Simulation summary

CeFrTe2 (space group R-3m, rhombohedral)
functional: r2SCAN+rVV10
V_zz at the Fr nucleus: -23.8 ×10²¹ V/m²
(V_xx − V_yy)/V_zz at the Fr site: 0.00
V_zz at the Te nucleus: 0.52 ×10²¹ V/m²
(V_xx − V_yy)/V_zz at the Te site: 0.06

SrGeSe2 (space group Pmc21)
functional: r2SCAN+rVV10
V_zz at the Sr nucleus: 3.10 ×10²¹ V/m²
(V_xx − V_yy)/V_zz at the Sr site: 0.89
Sr quadrupolar coupling constant C_Q (absolute value): 22.9 MHz
highest-frequency Sr NQR line: 3.55 MHz
V_zz at the Ge nucleus: -13.4 ×10²¹ V/m²
(V_xx − V_yy)/V_zz at the Ge site: 0.05

AgLaBaTe3 (space group P21/m, monoclinic)
functional: r2SCAN+rVV10
V_zz at the Ag nucleus: 2.02 ×10²¹ V/m²
(V_xx − V_yy)/V_zz at the Ag site: 0.01
V_zz at the Ba nucleus: -2.52 ×10²¹ V/m²
(V_xx − V_yy)/V_zz at the Ba site: 0.60
Ba quadrupolar coupling constant C_Q (absolute value): 14.4 MHz
highest-frequency Ba NQR line: 7.60 MHz

lutetium oxysulphide (space group P-3m1, trigonal)
functional: r²SCAN
V_zz at the Lu nucleus: 3.26 ×10²¹ V/m²
(V_xx − V_yy)/V_zz at the Lu site: 0.00
Lu quadrupolar coupling constant C_Q (absolute value): 275 MHz
highest-frequency Lu NQR line: 59.0 MHz
V_zz at the O nucleus: -1.71 ×10²¹ V/m²
(V_xx − V_yy)/V_zz at the O site: 0.00

K2PbSeS (space group P21/m)
functional: r2SCAN+rVV10
V_zz at the Pb nucleus: -32.1 ×10²¹ V/m²
(V_xx − V_yy)/V_zz at the Pb site: 0.14
V_zz at the Se nucleus: -15.3 ×10²¹ V/m²
(V_xx − V_yy)/V_zz at the Se site: 0.55
V_zz at the S nucleus: 10.4 ×10²¹ V/m²
(V_xx − V_yy)/V_zz at the S site: 0.17

GaLaGe2 (space group P4/mmm, tetragonal)
functional: r²SCAN
V_zz at the La nucleus: -0.55 ×10²¹ V/m²
(V_xx − V_yy)/V_zz at the La site: 0.00
La quadrupolar coupling constant C_Q (absolute value): 2.74 MHz
highest-frequency La NQR line: 0.588 MHz
V_zz at the Ga nucleus: 5.32 ×10²¹ V/m²
(V_xx − V_yy)/V_zz at the Ga site: 0.00

NiNa2Cl2F2 (space group C2/m, monoclinic)
functional: r2SCAN+U
V_zz at the Na nucleus: 0.69 ×10²¹ V/m²
(V_xx − V_yy)/V_zz at the Na site: 0.47
Na quadrupolar coupling constant C_Q (absolute value): 1.74 MHz
highest-frequency Na NQR line: 0.903 MHz
V_zz at the Ni nucleus: -7.92 ×10²¹ V/m²
(V_xx − V_yy)/V_zz at the Ni site: 0.03

Bi2Eu (space group Cmcm, orthorhombic)
functional: r2SCAN+rVV10
V_zz at the Eu nucleus: 0.89 ×10²¹ V/m²
(V_xx − V_yy)/V_zz at the Eu site: 0.89
Eu quadrupolar coupling constant C_Q (absolute value): 19.5 MHz
highest-frequency Eu NQR line: 5.24 MHz

PdTeI6 (space group C2/m, monoclinic)
functional: r2SCAN+rVV10
V_zz at the Te nucleus: -13.2 ×10²¹ V/m²
(V_xx − V_yy)/V_zz at the Te site: 0.47

PtRhGe2 (space group Pmn21, orthorhombic)
functional: r²SCAN
V_zz at the Rh nucleus: 3.43 ×10²¹ V/m²

InZn4Ag3La2 (space group P-4m2, tetragonal)
functional: r²SCAN
V_zz at the La nucleus: 5.35 ×10²¹ V/m²
(V_xx − V_yy)/V_zz at the La site: 0.05
La quadrupolar coupling constant C_Q (absolute value): 26.6 MHz
highest-frequency La NQR line: 5.71 MHz
V_zz at the In nucleus: -9.08 ×10²¹ V/m²
(V_xx − V_yy)/V_zz at the In site: 0.00

LiCmCl4 (space group I41/a, tetragonal)
functional: r²SCAN
V_zz at the Li nucleus: 0.086 ×10²¹ V/m²
(V_xx − V_yy)/V_zz at the Li site: 0.00
Li quadrupolar coupling constant C_Q (absolute value): 0.084 MHz
highest-frequency Li NQR line: 0.042 MHz
V_zz at the Cl nucleus: -6.14 ×10²¹ V/m²
(V_xx − V_yy)/V_zz at the Cl site: 0.44